{"compound": "CaAlGe", "space_group": "No. 194", "method": "r²SCAN", "Vzz(Al) [×10²¹ V/m²]": 1.27, "Al quadrupolar asymmetry parameter ηQ": 0.00, "absolute value of the nuclear quadrupole coupling constant of aluminum [MHz]": 4.50, "frequency of the uppermost Al NQR line [MHz]": 1.35, "Vzz(Ge) [×10²¹ V/m²]": -1.75, "Ge quadrupolar asymmetry parameter ηQ": 0.00}
{"compound": "AgGe2TeSe2", "space_group": "No. 36", "method": "r2SCAN+rVV10", "Vzz(Te) [×10²¹ V/m²]": -27.6, "Te quadrupolar asymmetry parameter ηQ": 0.13, "Vzz(Se) [×10²¹ V/m²]": -18.6, "Se quadrupolar asymmetry parameter ηQ": 0.23}